DFT results

| compound | symmetry | method | result |
|---|---|---|---|
| Mo$_2$WTe$_4$S$_2$ | No. 156 | r2SCAN+rVV10 | electrons per atom (filled shells, Te 5p) 4.0; band centre from the Fermi level (filled shells, Te 5p) -3.18 eV; electrons per atom (filled shells, S 3p) 4.4; band centre from the Fermi level (filled shells, S 3p) -4.50 eV |
| Bi$_2$Sn$_2$Au$_3$ | No. 12 | r2SCAN+rVV10 | electrons per atom (filled shells, Au 5d) 9.6; band centre from the Fermi level (filled shells, Au 5d) -5.15 eV; electrons per atom (filled shells, Sn 5s) 1.6; band centre from the Fermi level (filled shells, Sn 5s) -7.45 eV; electrons per atom (filled shells, Sn 5p) 2.6; band centre from the Fermi level (filled shells, Sn 5p) -3.38 eV |
| InHCl | No. 139 | r2SCAN+rVV10 | electrons per atom (filled shells, In 5s) 1.9; band centre from the valence band top (filled shells, In 5s) -2.15 eV; electrons per atom (filled shells, In 5p) 0.9; electrons per atom (filled shells, H 1s) 1.0; band centre from the valence band top (filled shells, H 1s) -5.58 eV; electrons per atom (filled shells, Cl 3p) 5.4 |
| AuPO$_4$ | No. 82 | DFT (r2SCAN) | electrons per atom (filled shells, Au 5d) 8.8; band centre from the valence band top (filled shells, Au 5d) -3.30 eV; electrons per atom (filled shells, P 3p) 1.0; band centre from the valence band top (filled shells, P 3p) -5.36 eV; electrons per atom (filled shells, O 2p) 5.0; band centre from the valence band top (filled shells, O 2p) -3.23 eV |
| La3AgIn2 | P-3m1 | DFT (r2SCAN) | electrons per atom (filled shells, In 5s) 1.2; band centre from the Fermi level (filled shells, In 5s) -5.32 eV; electrons per atom (filled shells, In 5p) 2.1; band centre from the Fermi level (filled shells, In 5p) -1.34 eV |
| TlAgSe$_2$O$_6$ | No. 15 | DFT (r2SCAN) | electrons per atom (filled shells, Tl 6s) 0.8; band centre from the valence band top (filled shells, Tl 6s) -6.32 eV; electrons per atom (filled shells, Tl 6p) 0.8; band centre from the valence band top (filled shells, Tl 6p) -4.48 eV; electrons per atom (filled shells, Ag 4d) 9.9; band centre from the valence band top (filled shells, Ag 4d) -1.74 eV |
| Zn$_6$Au$_5$Ag | No. 71 | DFT (r2SCAN) | electrons per atom (filled shells, Ag 4d) 9.9; band centre from the Fermi level (filled shells, Ag 4d) -5.37 eV; electrons per atom (filled shells, Au 5d) 9.8; band centre from the Fermi level (filled shells, Au 5d) -5.18 eV; electrons per atom (filled shells, Zn 3d) 10; band centre from the Fermi level (filled shells, Zn 3d) -7.93 eV |
| Ba2NiPt4Sn3 | P-4m2 | DFT (r2SCAN) | electrons per atom (filled shells, Ba 5p) 6.0; band centre from the Fermi level (filled shells, Ba 5p) -13.33 eV; electrons per atom (filled shells, Ni 3d) 8.8; band centre from the Fermi level (filled shells, Ni 3d) -1.81 eV; electrons per atom (filled shells, Pt 5d) 9.2; band centre from the Fermi level (filled shells, Pt 5d) -3.20 eV |
| Ba2HfTiO6 | P4mm | DFT (r2SCAN) | electrons per atom (filled shells, Ba 5p) 5.9; band centre from the valence band top (filled shells, Ba 5p) -10.48 eV; electrons per atom (filled shells, Hf 5d) 1.8; band centre from the valence band top (filled shells, Hf 5d) -2.99 eV; electrons per atom (filled shells, Ti 3d) 2.0; band centre from the valence band top (filled shells, Ti 3d) -2.88 eV |
| C$_{16}$H$_{26}$Co$_2$O$_4$P$_2$ | No. 2 | r2SCAN+rVV10 | electrons per atom (filled shells, P 3p) 2.4; band centre from the valence band top (filled shells, P 3p) -4.61 eV; electrons per atom (filled shells, O 2p) 4.5; band centre from the valence band top (filled shells, O 2p) -6.68 eV |
| Ce2Cl5F2 | Cmmm | r2SCAN+U | electrons per atom (filled shells, F 2p) 5.4; band centre from the valence band top (filled shells, F 2p) -4.80 eV |
| ordered Zr$_{0.6}$Ti$_{0.4}$ | No. 15 | DFT (r2SCAN) | electrons per atom (filled shells, Zr 4d) 3.2; band centre from the Fermi level (filled shells, Zr 4d) -1.55 eV; electrons per atom (filled shells, Ti 3d) 2.8; band centre from the Fermi level (filled shells, Ti 3d) -1.23 eV |
| C$_7$H$_{11}$NNiO$_8$ | No. 2 | r2SCAN+U+rVV10 | electrons per atom (filled shells, C 2p) 2.5; band centre from the valence band top (filled shells, C 2p) -5.44 eV; electrons per atom (filled shells, O 2p) 4.9; band centre from the valence band top (filled shells, O 2p) -3.72 eV |
| AlZnRh$_2$ | No. 51 | DFT (r2SCAN) | electrons per atom (filled shells, Rh 4d) 8.6; band centre from the Fermi level (filled shells, Rh 4d) -2.50 eV; electrons per atom (filled shells, Zn 3d) 10; band centre from the Fermi level (filled shells, Zn 3d) -6.93 eV; electrons per atom (filled shells, Al 3p) 2.1; band centre from the Fermi level (filled shells, Al 3p) -4.09 eV |
| Zn$_7$Ag$_3$ | No. 12 | DFT (r2SCAN) | electrons per atom (filled shells, Ag 4d) 9.8; band centre from the Fermi level (filled shells, Ag 4d) -5.72 eV; electrons per atom (filled shells, Zn 3d) 10; band centre from the Fermi level (filled shells, Zn 3d) -8.02 eV |
| NpMnNa$_2$Cl$_8$ | No. 10 | r2SCAN+U | electrons per atom (filled shells, Mn 3d) 5.2; band centre from the valence band top (filled shells, Mn 3d) -2.96 eV; electrons per atom (filled shells, Np 6d) 2.1; electrons per atom (filled shells, Np 5f) 3.8; band centre from the valence band top (filled shells, Np 5f) -1.72 eV; electrons per atom (filled shells, Cl 3p) 5.5 |
| Bi$_2$AcO$_4$At | No. 123 | DFT (r2SCAN) | electrons per atom (filled shells, Bi 6s) 1.7; band centre from the valence band top (filled shells, Bi 6s) -9.20 eV; electrons per atom (filled shells, Bi 6p) 1.5; band centre from the valence band top (filled shells, Bi 6p) -3.88 eV; electrons per atom (filled shells, Ac 6d) 1.0; band centre from the valence band top (filled shells, Ac 6d) -3.32 eV |
| Ga$_2$In$_2$Ca$_3$ | No. 12 | DFT (r2SCAN) | electrons per atom (filled shells, In 5s) 1.4; band centre from the Fermi level (filled shells, In 5s) -5.26 eV; electrons per atom (filled shells, In 5p) 2.8; band centre from the Fermi level (filled shells, In 5p) -1.60 eV; electrons per atom (filled shells, Ga 4s) 1.1; band centre from the Fermi level (filled shells, Ga 4s) -6.64 eV |
| MgSrP$_2$O$_7$ | No. 14 | DFT (r2SCAN) | electrons per atom (filled shells, P 3p) 1.1; band centre from the valence band top (filled shells, P 3p) -4.85 eV; electrons per atom (filled shells, O 2p) 5.1; band centre from the valence band top (filled shells, O 2p) -2.45 eV |
| SnGeSe2 | R3m | r2SCAN+rVV10 | electrons per atom (filled shells, Sn 5s) 1.8; band centre from the valence band top (filled shells, Sn 5s) -6.61 eV; electrons per atom (filled shells, Sn 5p) 1.9; electrons per atom (filled shells, Ge 4s) 1.9; band centre from the valence band top (filled shells, Ge 4s) -7.43 eV; electrons per atom (filled shells, Ge 4p) 2.0 |
| Sc3Ir4Zn | P4/mmm | DFT (r2SCAN) | electrons per atom (filled shells, Sc 3d) 1.9; band centre from the Fermi level (filled shells, Sc 3d) -2.67 eV; electrons per atom (filled shells, Ir 5d) 8.2; band centre from the Fermi level (filled shells, Ir 5d) -2.70 eV; electrons per atom (filled shells, Zn 3d) 10; band centre from the Fermi level (filled shells, Zn 3d) -7.06 eV |
| Zr$_4$MnSe$_8$ | No. 12 | DFT (r2SCAN) | electrons per atom (filled shells, Mn 3d) 5.4; band centre from the Fermi level (filled shells, Mn 3d) -3.60 eV; electrons per atom (filled shells, Zr 4d) 2.8; electrons per atom (filled shells, Se 4p) 4.6; band centre from the Fermi level (filled shells, Se 4p) -3.67 eV |
| AlRuLa | No. 62 | DFT (r2SCAN) | electrons per atom (filled shells, La 5d) 2.2; band centre from the Fermi level (filled shells, La 5d) -2.38 eV; electrons per atom (filled shells, La 4f) 0.2; band centre from the Fermi level (filled shells, La 4f) -1.46 eV; electrons per atom (filled shells, Ru 4d) 7.5; band centre from the Fermi level (filled shells, Ru 4d) -1.83 eV |
| Na2ZrGe2O7 | P-1 | DFT (r2SCAN) | electrons per atom (filled shells, O 2p) 5.0; band centre from the valence band top (filled shells, O 2p) -1.91 eV |